Simulation summary

Li2ScIO6 (R3)
functional: r²SCAN
field gradient Vzz (Sc): -0.31 ×10²¹ V/m²
field gradient's asymmetry (Sc): 0.00
quadrupole coupling size (Sc): 1.66 MHz
highest NQR line (Sc): 0.355 MHz
field gradient Vzz (I): -0.99 ×10²¹ V/m²
field gradient's asymmetry (I): 0.00

potassium cadmium oxide (K2CdO2) (Pbcn), Li_Cd, at the defect's most favorable μ limit
functional: r2SCAN with HSE06 band edges
formation energy with Fermi level at valence band top (charge -1): 2.26 eV

GeO (germanium(II) oxide) (Pmn21), at T = 300 K
functional: r2SCAN+rVV10
median speed (heat carriers along the best direction): 2.6 km/s
median lifetime (heat carriers along the best direction): 10 ps

Ca2TeF2 (P-3m1)
functional: GGA-PBEsol
remark: doubtful
hole mass (harmonic mean over directions): 0.572 m_e

kyanite-type Al2GeO5, V_Al, lattice site 2i, frac. coords [0.04, 0.32, 0.3]
functional: r2SCAN with HSE06 band edges
remark: further charges may be stable
zero phonon line (electron capture at charge -2): 2.66 eV
relaxation energy (electron capture at charge -2): 1.38 eV
mean phonon energy (electron capture at charge -2): 71 meV
lower bound on the Huang Rhys factor (electron capture at charge -2): 19.3
classical barrier to nonradiative capture (electron capture at charge -2): 0.30 eV
emission peak if radiative (electron capture at charge -2): 1.28 eV

MgMn5O7F (R3m)
functional: r2SCAN+U
hole mass (in the ab plane): 37 m_e

intermetallic MoFeRh2 (I4/mmm)
functional: r²SCAN
electrons per atom (filled shells, Mo 4d): 5.2
band centre from the Fermi level (filled shells, Mo 4d): -3.02 eV
electrons per atom (filled shells, Fe 3d): 6.5
band centre from the Fermi level (filled shells, Fe 3d): -3.12 eV
electrons per atom (filled shells, Rh 4d): 8.2
band centre from the Fermi level (filled shells, Rh 4d): -3.11 eV

LuY3O6 (C2), Mg on Y's site, site 4c at 0.0 0.28 0.25
functional: r2SCAN with HSE06 band edges
transition level above valence band (0/-1): 1.06 eV
transition level below conduction band (0/-1): 4.54 eV

iron boride (Fe5B3) (I4/mcm)
functional: r²SCAN
resistivity times mean free path along worst axis: 12.5 ×10⁻¹⁶ Ω m²
spin polarisation of current: 24 %

In4As3P(010) slab (Pmm2), terminated by InAs over InAs and InP, from the bulk band edges
functional: r2SCAN+rVV10
surface electron affinity: 4.76 eV

Tl2Te (dithallium telluride) (C2/c)
functional: PET-OMATPES (a learned potential that was trained on r2SCAN), at its own relaxed structure and not DFT's
energy of formation: -0.38 eV/atom
experimental value: formation enthalpy -19.2 kcal/mol (298 K)

rubidium mercury ruthenium bromide (RbHgRuBr6) (P312)
functional: r2SCAN+rVV10
energy above hull: 65 meV/atom
cohesive energy: 2.67 eV/atom
density: 4.66 g/cm³
formation energy with spin-orbit coupling: -0.755 eV/atom

indium gallium aluminum nitride (InGaAlN3) (Cc), Cd_In, 1/6 substitution
functional: HSE06
remark: doubtful: it includes the strain energy of another functional's geometry
substitution energy: 2.88 eV

Mg2CoF6 (R3)
functional: r2SCAN+U and HSE06
highest polar longitudinal frequency: 595 cm-1

YZrFe2Ge2C (Cm)
functional: r²SCAN
states at the Fermi level per eV per atom of its element (Y 4d): 0.39
states at the Fermi level per eV per atom of its element (Zr 4d): 0.59
states at the Fermi level per eV per atom of its element (Fe 3d): 0.44
states at the Fermi level per eV per atom of its element (Ge 4s): 0.008
states at the Fermi level per eV per atom of its element (Ge 4p): 0.12
states at the Fermi level per eV per atom of its element (C 2p): 0.11

intermetallic NbAu3 (R-3m)
functional: HSE06
remark: doubtful: it relaxed to a cell whose proportions differ from the given one's by over 8%
computed band gap: 0.00 eV

ScIr3B2 (P6/mmm), (11-21) surface, ending in half a plane of Ir over ScIr2B2
functional: r²SCAN
tensile surface stress averaged over directions: 5.5 N/m

Sr2Zn3(PO4)2(TeO3)2 (P21/c)
functional: r2SCAN shifted to the HSE06 gap
refractive index at long wavelengths: 1.81
electronic permittivity: 3.28
refractive index at 589 nm: 1.84
birefringence at long wavelengths: 0.086
birefringence at 589 nm: 0.096
Abbe number: 40

Mg2Mn2S3Se (C2/m)
functional: SevenNet-0 (machine-learned potential)
bulk modulus: 66 GPa

Na4MgTeO6 (C2), N_O, direct coordinates 0.2 0.65 0.71, Wyckoff symbol 4c
functional: r2SCAN with HSE06 band edges
zero phonon line (hole capture at charge -1): 3.02 eV
relaxation energy (hole capture at charge -1): 1.13 eV
mean phonon energy (hole capture at charge -1): 61 meV
lower bound on the Huang Rhys factor (hole capture at charge -1): 18.5
classical barrier to nonradiative capture (hole capture at charge -1): 0.79 eV
emission peak if radiative (hole capture at charge -1): 1.89 eV

potassium yttrium copper sulfide (K2Y4Cu4S9) (C2/m)
functional: r²SCAN
electron mass (along b): 0.32 m_e
electron mass (along a): 1.0 m_e

LuNi (Pnma)
functional: r²SCAN
states at the Fermi level per eV per atom of its element (Lu 5d): 0.60
states at the Fermi level per eV per atom of its element (Lu 4f): 0.003
states at the Fermi level per eV per atom of its element (Ni 3d): 0.30

LuPS4 (lutetium orthothiophosphate) (P-1)
functional: HSE06
computed band gap: 3.04 eV

intermetallic TiNi9Zn2 (P4/mmm)
functional: r²SCAN
interband ε2 (3 eV): 15
interband ε2 (5 eV): 6.7

thulium scandium indium selenide (TmSc2In3Se6) (C2/m)
functional: r2SCAN+rVV10
nearest neighbours (Sc–Se): 2.72 Å
nearest neighbours (Tm–Se): 2.79 Å
nearest neighbours (In–Se): 3.18 Å

Hf3Fe7Co2 (R-3m)
functional: r²SCAN
site moments (Co): 1.74 μB

strontium manganese oxide (Sr4Mn3O10) (Cmce)
functional: r2SCAN+U
mean on site force constant (Sr): 103 N/m
mean on site force constant (Mn): 483 N/m
mean on site force constant (O): 194 N/m

intermetallic PtZn5 (P-62m)
functional: r²SCAN
resistivity times mean free path along worst axis: 10.9 ×10⁻¹⁶ Ω m²

Sn7GeO16 (Immm), at T = 300 K
functional: r²SCAN
lattice thermal conductivity: 26 W/(m K)
isotopically pure lattice thermal conductivity: 27 W/(m K)
lattice thermal conductivity in 100 nm grains: 14 W/(m K)
lattice thermal diffusivity: 10 mm²/s
isochoric heat capacity: 2.60 MJ/(m³ K)
heat capacity weighted anharmonic linewidth percent of frequency: 0.86

FeF2 (110)/SiO2 (100) [P41212] interface
functional: r2SCAN+rVV10
shortest distance across: 1.64 Å

MnGeS3 (P63/mmc)
functional: r2SCAN+rVV10
volume: 19.9 Å³/atom

rubidium potassium indium antimonide (RbK2InSb2) (Ibam)
functional: r2SCAN+rVV10
mean Bader charge (Rb): 0.71 e
mean Bader charge (K): 0.77 e
mean Bader charge (In): 0.38 e
mean Bader charge (Sb): -1.31 e